Calculated properties

1. AlIn4P4Sb in P1: HSE06 calculated bandgap 1.49 eV
2. MgAg3In3 in R-3: r2SCAN formation energy per atom -0.09 eV/atom
3. Li4Ta3NbO12 in R3, holes: HSE06 with spin–orbit coupling thermoelectric power at 600 K and a carrier density of 1e+18 cm⁻³ 829 uV/K, thermoelectric power at 600 K and a carrier density of 1e+19 cm⁻³ 631 uV/K, thermoelectric power at 600 K and a carrier density of 1e+20 cm⁻³ 433 uV/K, thermoelectric power at 600 K and a carrier density of 1e+21 cm⁻³ 244 uV/K
4. Na2Pb3Cl8 in C2/m: r2SCAN+rVV10 mean net atomic charge of Na from Bader analysis 0.89 e, mean net atomic charge of Pb from Bader analysis 1.31 e, mean net atomic charge of Cl from Bader analysis -0.71 e
5. InAsS4 in I-4: r2SCAN and r2SCAN+rVV10 total (electronic + ionic) dielectric constant 9.1
6. Au7Zn3 in C2/m: r2SCAN density of states at the Fermi energy including spin-orbit interaction 0.29 per eV per atom
7. Be3Al2Si6O18 in P6/mcc, at 300 K: r2SCAN lattice thermal conductivity (κl) along [100] 15 W/(m K), b-direction phonon thermal conductivity kph 15 W/(m K), lattice part of the thermal conductivity along c 20 W/(m K) [experimental value: thermal conductivity 0.0431 W/(cm K), or 4.31 W/(m K) (beryl, single crystal, in the basal plane, 318.6 K, aquamarine variety), thermal conductivity 5.5 W/(m K) (beryl, single crystal, along c, 311 K, natural aquamarine)]
8. YZr8 in P6/mmm: LDA density of states within about 0.2 eV of the Fermi energy 0.837 states/eV per atom